DFT results

Calculations on CrIrGa2 (Fm-3m) with r2SCAN yield a mean Bader basin volume (Cr) of 11.0 Å³, a mean Bader basin volume (Ir) of 20.9 Å³ and a mean Bader basin volume (Ga) of 12.2 Å³.

Calculations on Fe6NiRh (Cmmm) with r2SCAN yield a mean Bader basin volume (Fe) of 11.4 Å³, a mean Bader basin volume (Ni) of 12.5 Å³ and a mean Bader basin volume (Rh) of 16.4 Å³.